Simulation summary

KCdScCl<sub>6</sub> in P-31c was studied in r2SCAN+rVV10, where its electron density of states mass equals 4.8 m_e, its effective density of conduction states at 300 K equals 2.6e+20 per cm³, its distance to the next conduction band equals 0.00 eV, its hole mass equals 9.3 m_e, its hole density of states mass equals 18 m_e and its effective density of valence states at 300 K equals 2e+21 per cm³. Within r2SCAN+rVV10, Cs3CdCl5 in I4/mcm is found to have an electron density of states mass of 0.55 m_e, an effective density of conduction states at 300 K of 1e+19 per cm³, a distance to the next conduction band of 0.80 eV, a hole mass of 3.9 m_e, a hole density of states mass of 15 m_e and an effective density of valence states at 300 K of 1.5e+21 per cm³. Within r2SCAN+rVV10, HgCdSnSe<sub>4</sub> in I-4 is found to have an electron density of states mass of 0.11 m_e, an effective density of conduction states at 300 K of 8.8e+17 per cm³, a distance to the next conduction band of 2.14 eV, a hole mass of 0.64 m_e, a hole density of states mass of 1.5 m_e and an effective density of valence states at 300 K of 4.5e+19 per cm³. Within r2SCAN, Ca<sub>2</sub>CuNSe in P4/mmm is found to have an electron density of states mass of 0.49 m_e, an effective density of conduction states at 300 K of 8.7e+18 per cm³, a distance to the next conduction band of 1.27 eV, a hole mass of 0.96 m_e, a hole density of states mass of 2.0 m_e and an effective density of valence states at 300 K of 7e+19 per cm³.